Task: estimate the r2SCAN with spin–orbit coupling result for mobile electrons in orthorhombic Ba2MgP2 (#36).
Answer: highest power factor over relaxation time (with a coefficient of at least 100 microvolt per K, 300 K) 3.5 ×10¹⁰ W/(m K² s) and highest power factor over relaxation time (with a coefficient of at least 100 microvolt per K, 600 K) 13 ×10¹⁰ W/(m K² s)